We ran SOGGA11 on WNb2Si2 [P4/mbm] and found that its volume of the conventional unit cell is 154.7 Å³, its number of atoms in the cell is 10 and its volume per atom is 15.47 Å³.

We ran r2SCAN on Ba₂AuInO₄ [P4/mmm] and found that its cell volume (8 atoms) is 148.0 Å³.

When PbMgCl6 [P312] is calculated with r2SCAN+rVV10, the unit cell volume is 210.1 Å³ and the number of formula units Z is 1.

When CIN [Pmmn] is calculated with SevenNet-l3i5+D3(BJ) (machine-learned potential) (remark: doubtful: it relaxed to a cell whose proportions differ from the given one's by over 8%), the cell volume V is 156.0 Å³ and the number of atoms in the cell is 6.

When SrCaY₂Au₄Zn₄ [C2/m] is calculated with HSE06, the cell volume is 545.6 Å³, the number of formula units Z is 2 and the volume per atom is 22.73 Å³.

We ran PBEsol on TaNbCo6 [P4/mmm] and found that its volume of the unit cell is 92.17 Å³ and its number of formula units Z is 1.

When LiNiZn₂ [Fm3̄m] is calculated with MACE-MPA-0 (machine-learned potential), the unit cell volume (16 atoms) is 205.1 Å³ and the volume per atom is 12.82 Å³.

When AlGa₃N₂Sb₂ [P3m1] is calculated with MACE-MPA-0 (machine-learned potential), the cell volume is 150.7 Å³ and the number of atoms in the cell is 8.

When Cs₂AgBi [Cmcm] is calculated with PET-MAD-S 1.6 (machine-learned potential), the unit cell volume is 701.8 Å³ and the number of formula units Z is 4.

We ran r2SCAN on Sr₂ZnAl₇ [P4mm] and found that its cell volume V is 215.7 Å³, its number of atoms in the cell is 10 and its volume per atom is 21.57 Å³.

When LaYAsTe [P2₁/m] is calculated with PBE, the unit cell volume is 234.6 Å³ and the number of formula units Z is 2.

When Cu₂In₂Te₃S [C2] is calculated with r2SCAN, the cell volume is 444.6 Å³ and the number of formula units Z is 2.

When CuAu-I AlGaAs₂ is calculated with PBE, the unit cell volume (4 atoms) is 95.11 Å³ and the volume per atom is 23.78 Å³.

We ran GAM on In₂Al₂NSb₃ [R3m] and found that its cell volume (hexagonal axes, Z = 3) is 703.7 Å³ and its volume per atom is 29.32 Å³.

When HgCdTe2 [P63mc] is calculated with MACE-MPA-0 (machine-learned potential), the volume of the conventional unit cell is 295.3 Å³ and the number of formula units Z is 2.

When CaYB₂O₆ [R3̄] is calculated with HSE06, the unit cell volume (hexagonal axes, Z = 3) is 370.7 Å³ and the volume per atom is 12.36 Å³.

When Ni₃SiGe₃ [Cm] is calculated with PET-OMat-S (machine-learned potential), the unit cell volume is 199.8 Å³ and the number of formula units Z is 2.

We ran PBE on BaSbBr [Pnma] and found that its volume of the unit cell (12 atoms) is 447.8 Å³ and its volume per atom is 37.32 Å³.

We ran r2SCAN+rVV10 on Pt2TiSiS6 [Pm] and found that its unit cell volume is 1679 Å³, its number of formula units Z is 8 and its volume per atom is 20.99 Å³.

We ran r2SCAN+SOC on BaZn2AlGe [I4mm] and found that its unit-cell volume (Z = 2) is 219.9 Å³ and its volume per atom is 21.99 Å³.

We ran r2SCAN+rVV10 on lead sulfide [Pnma] and found that its unit cell volume is 209.6 Å³ and its number of formula units Z is 4.

When ScPt [Cmcm] is calculated with HSE06, the unit-cell volume (8 atoms) is 149.0 Å³.

When SnGe₅ [P6₃mc] is calculated with GFN1-xTB (tight binding), the cell volume V (Z = 2) is 306.2 Å³.

We ran r2SCAN on tsumoite (bismuth monotelluride) and found that its cell volume is 434.6 Å³, its number of formula units Z is 6 and its volume per atom is 36.22 Å³.

We ran r2SCAN on CaPtGa [P6₃/mmc] and found that its unit cell volume is 126.3 Å³ and its number of formula units Z is 2.

When K2CdCl3F [Immm] is calculated with r2SCAN+rVV10, the conventional cell volume is 355.6 Å³, the number of formula units Z is 2 and the volume per atom is 25.40 Å³.

We ran r2SCAN+D3(BJ) on Ge₂SiC [P6̄m2] and found that its unit cell volume (4 atoms) is 87.62 Å³.

When La₃InTe₆ [P1̄] is calculated with r2SCAN+rVV10, the volume of the conventional unit cell (20 atoms) is 687.4 Å³.

We ran LAK on CsLiCdS2 [I-4m2] and found that its unit cell volume is 267.4 Å³ and its number of atoms in the cell is 10.

We ran r2SCAN on Cd₃SSe₂ [Immm] and found that its unit cell volume is 265.6 Å³, its number of atoms in the cell is 12 and its volume per atom is 22.14 Å³.

We ran rVV10 on W3MoS4Te4 [P3m1] and found that its unit cell volume is 267.7 Å³, its number of formula units Z is 1 and its volume per atom is 22.31 Å³.

We ran PBEsol on In₃GaN₄ [P6₃mc] and found that its volume of the conventional unit cell (16 atoms) is 229.8 Å³.